Computed values

At the r2SCAN meta-GGA level, monoclinic Na3UTi2S6 (No. 12) shows a highest spin moment in any atom-centred sphere of 2.10 μB.

According to r2SCAN meta-GGA, tetragonal Y6AgAl (No. 139) has a highest spin moment in any atom-centred sphere of 0.37 μB.

According to r2SCAN+rVV10, BaAg2U2S7 (I4/mmm) has a highest spin moment in any atom-centred sphere of 1.26 μB.

At the r2SCAN+rVV10 level, orthorhombic C6H8MnN8O4 (No. 58) shows a highest spin moment in any atom-centred sphere of 4.21 μB and an altermagnetic stabilisation energy, min E_other − min E_AM of -6.2 meV per magnetic atom.

According to r2SCAN+rVV10, rhombohedral CrGeS3 (No. 148) has a highest spin moment in any atom-centred sphere of 2.75 μB.

According to r2SCAN+rVV10, monoclinic Tl3ScU2Se6 (No. 12) has a highest spin moment in any atom-centred sphere of 2.58 μB.

According to r2SCAN meta-GGA, orthorhombic FeNiSi (No. 62) has a highest spin moment in any atom-centred sphere of 2.32 μB, an average spin splitting in the highest 1 eV of occupied states of 0.054 eV, an avg. spin splitting (CBM to CBM + 1 eV) of 0.079 eV and a maximum spin polarisation of the current of 12 %.

According to r2SCAN+U, trigonal Ba3CaU2O9 (No. 164) has a highest spin moment in any atom-centred sphere of 0.88 μB.

At the r2SCAN meta-GGA level, Ta2Co3Ge (P63/mmc) shows a highest spin moment in any atom-centred sphere of 1.05 μB and an altermagnetic stabilisation energy, min E_other − min E_AM of -6.3 meV per magnetic atom.

At the r2SCAN meta-GGA level, triclinic PtScF6 (No. 2) shows a highest spin moment in any atom-centred sphere of 0.55 μB.

According to r2SCAN+rVV10, tetragonal Rb5CoO2Se (No. 123) has a highest spin moment in any atom-centred sphere of 1.69 μB.

According to r2SCAN+rVV10, Rb3Re2OBr10 (I4/mmm) has a highest spin moment in any atom-centred sphere of 1.02 μB.

According to r2SCAN meta-GGA, monoclinic Li2YPaSe4 (No. 10) has a highest spin moment in any atom-centred sphere of 1.29 μB.

At the r2SCAN+rVV10 level, orthorhombic FrYMnTe3 (No. 63) shows a highest spin moment in any atom-centred sphere of 4.27 μB.

At the r2SCAN meta-GGA level, hexagonal Yb2Fe12P7 (No. 174) shows a highest spin moment in any atom-centred sphere of 2.88 μB.

According to r2SCAN+U+rVV10, monoclinic K2SrMnCl6 (No. 14) has a highest spin moment in any atom-centred sphere of 4.50 μB, an average spin splitting in the highest 1 eV of occupied states of 0.022 eV, an avg. spin splitting (CBM to CBM + 1 eV) of 0.011 eV and an altermagnetic stabilisation energy, min E_other − min E_AM of -0.2 meV per magnetic atom.

At the r2SCAN+U level, monoclinic SrCu2F6 (No. 12) shows a highest spin moment in any atom-centred sphere of 0.81 μB.

At the r2SCAN+U level, cubic NaRa2PuO6 (No. 225) shows a highest spin moment in any atom-centred sphere of 1.24 μB.

At the r2SCAN meta-GGA level, orthorhombic La3Co4 (No. 71) shows a highest spin moment in any atom-centred sphere of 1.65 μB.

At the r2SCAN meta-GGA level, monoclinic Sc4CoPt (No. 15) shows a highest spin moment in any atom-centred sphere of 0.53 μB.

At the r2SCAN meta-GGA level, monoclinic NbFeP (No. 11) shows a highest spin moment in any atom-centred sphere of 2.15 μB.

At the r2SCAN meta-GGA level, tetragonal Y5Ag3 (No. 123) shows a highest spin moment in any atom-centred sphere of 0.28 μB.

According to r2SCAN+U, cubic Cu3Fe4CmO12 (No. 204) has a highest spin moment in any atom-centred sphere of 6.59 μB.

According to r2SCAN meta-GGA, orthorhombic manganese monoselenide (MnSe) (No. 38) has a highest spin moment in any atom-centred sphere of 4.25 μB.

At the r2SCAN+U+rVV10 level, monoclinic NaFeAuI5 (No. 15) shows a highest spin moment in any atom-centred sphere of 3.80 μB.

At the r2SCAN+U level, trigonal ZnFeIrO6 (No. 163) shows a highest spin moment in any atom-centred sphere of 3.49 μB.

According to r2SCAN+rVV10, orthorhombic NaCuNpTe3 (No. 63) has a highest spin moment in any atom-centred sphere of 3.33 μB.

According to r2SCAN meta-GGA, orthorhombic CoPd3As2 (No. 72) has a highest spin moment in any atom-centred sphere of 0.33 μB.

At the r2SCAN+U level, monoclinic TlMnCr2O8 (No. 12) shows a highest spin moment in any atom-centred sphere of 3.29 μB.

According to r2SCAN+U, β-vanadium oxysulfate (No. 62) has a highest spin moment in any atom-centred sphere of 0.74 μB and an altermagnetic stabilisation energy, min E_other − min E_AM of -3.6 meV per magnetic atom.

According to r2SCAN+U, triclinic BiFeO(AsO4) (No. 2) has a highest spin moment in any atom-centred sphere of 3.43 μB.

At the r2SCAN+U level, orthorhombic CoRuIr2O8 (No. 65) shows a highest spin moment in any atom-centred sphere of 2.41 μB.